With r2SCAN meta-GGA, we obtain for monoclinic zinc orthoarsenate [P2_1/c] (gap: HSE06, wavelength: 589, thickness: 500) a calculated Kane parameter Ep for the transition across the lowest direct bandgap of 0.00 eV.

Calculations on Cs2BeO2 [P21/c] with r2SCAN+rVV10 yield a calculated Kane parameter Ep for the transition across the lowest direct bandgap of 0.00 eV.

Calculations on monoclinic La2O6TiV [P2_1/c] with r2SCAN+U yield a calculated Kane parameter Ep for the transition across the lowest direct bandgap of 0.08 eV, a calculated offset of the absorption edge above Eg of 0.16 eV, a birefringence Δn at 589 nm of 0.137 and a RI at 589 nm of 1.76.

Calculations on hexagonal tungsten telluride [P6_3/mmc] with r2SCAN meta-GGA yield a calculated Kane parameter Ep for the transition across the lowest direct bandgap of 0.95 eV.

Calculations on monoclinic CdMg2Te3 [Cc] with r2SCAN+rVV10 yield a calculated Kane parameter Ep for the transition across the lowest direct bandgap of 12.02 eV and a calculated offset of the absorption edge above Eg of 0.04 eV.

Calculations on monoclinic FeGaLa2O6 [P2_1/c] (gap: HSE06, wavelength: 589, thickness: 500) with r2SCAN+U yield a calculated Kane parameter Ep for the transition across the lowest direct bandgap of 0.00 eV.